First-principles data

Compound & Space group & Functional & Result \\
\hline
Zr$_3$CrSe$_8$ & No. 164 & r2SCAN+rVV10 & conventional cell volume 291.6 Å³; number of atoms in the cell 12 \\
W3MoOs4 & Pmm2 & r2SCAN & conventional cell volume 119.5 Å³; number of formula units Z 1; volume per atom 14.94 Å³ \\
In$_2$YAlN$_4$ & No. 156 & PBEsol & conventional cell volume (Z = 1) 118.5 Å³; volume per atom 14.81 Å³ \\
Mg2HfZn3 & P4/mmm & HSE06 & conventional cell volume 107.3 Å³; number of formula units Z 1 \\
ScPdAg & No. 194 & r2SCAN & conventional cell volume 106.1 Å³; number of atoms in the cell 6; volume per atom 17.69 Å³ \\
Ba3SrPo4 & Pm-3m & HSE06 & conventional cell volume (8 atoms) 358.9 Å³ \\
GaB$_5$Sb$_2$As$_4$ & No. 8 & r2SCAN & conventional cell volume 396.7 Å³; number of atoms in the cell 24 \\
LiPF$_4$ & No. 215 & rSCAN & conventional cell volume (6 atoms) 78.45 Å³ \\
SrCa$_3$Te$_3$S & No. 38 & PBEsol & conventional cell volume 480.3 Å³; number of formula units Z 2; volume per atom 30.02 Å³ \\
AgCuGeTe$_3$ & No. 9 & r2SCAN+rVV10 & conventional cell volume (24 atoms) 682.8 Å³ \\
Ti3Ir2CuGaAl2 & Amm2 & HSE06 & conventional cell volume (Z = 2) 265.1 Å³ \\
Sb$_2$S$_2$Se & No. 160 & rev-vdW-DF2 & conventional cell volume (hexagonal axes) 378.2 Å³; number of formula units Z 3 \\
vacancy-ordered double perovskite cesium hexabromostannate(IV) & No. 225 & r2SCAN & conventional cell volume 1324 Å³; number of atoms in the cell 36 \\
YPdAlO$_4$ & No. 107 & PBE & conventional cell volume (14 atoms) 179.0 Å³; volume per atom 12.79 Å³ \\
NaLiS & P4/nmm & HSE06+D3 & conventional cell volume 95.88 Å³; number of formula units Z 2 \\
Na$_2$NiH$_4$ & No. 139 & r2SCAN & conventional cell volume 166.0 Å³; number of formula units Z 2 \\
CaCu5-type LaCu$_5$ & - & PBE & conventional cell volume (Z = 1) 95.17 Å³; volume per atom 15.86 Å³ \\
HfZr$_2$NbN & No. 123 & r2SCAN & conventional cell volume 90.00 Å³; number of formula units Z 1 \\
germanium-III & - & r2SCAN & conventional cell volume 250.4 Å³; number of atoms in the cell 12 \\
mercury(II) telluride & No. 154 & PBE & conventional cell volume (6 atoms) 200.9 Å³ \\
PdPtTe$_2$ & No. 11 & PET-OMAD-S (machine-learned potential) & conventional cell volume (8 atoms) 177.5 Å³ \\
NaErSe$_2$ & No. 166 & r2SCAN & conventional cell volume (hexagonal axes) 300.0 Å³; number of formula units Z 3 \\
TiMoN$_2$ & No. 187 & PBEsol & conventional cell volume 38.56 Å³; number of atoms in the cell 4 \\
PtSn$_4$ & No. 68 & N12 & conventional cell volume (20 atoms) 466.5 Å³ \\
CsAgBr$_2$ & No. 129 & MACE-MPA-0+D3(BJ) (machine-learned potential) & conventional cell volume 286.0 Å³; number of atoms in the cell 8; volume per atom 35.75 Å³ \\
MgIn2SnO6 & P-6m2 & HSE06 & conventional cell volume (Z = 1) 125.8 Å³ \\
Sc$_2$Ti$_3$Ni$_9$In$_5$ & No. 5 & r2SCAN & conventional cell volume 569.6 Å³; number of atoms in the cell 38 \\
Sr2Ti2O5 & P42/mmc & r2SCAN & conventional cell volume (Z = 4) 478.4 Å³ \\
HfZrSiGeO$_8$ & No. 119 & r2SCAN & conventional cell volume (24 atoms) 270.0 Å³ \\
LaSiNbO$_6$ & No. 163 & TM & conventional cell volume (Z = 2) 226.7 Å³ \\
Ba$_2$SrSnO & No. 123 & LDA & conventional cell volume (5 atoms) 144.3 Å³ \\
BiSbSe$_3$ & No. 5 & PET-OMAD-S (machine-learned potential) & conventional cell volume 540.0 Å³; number of formula units Z 4 \\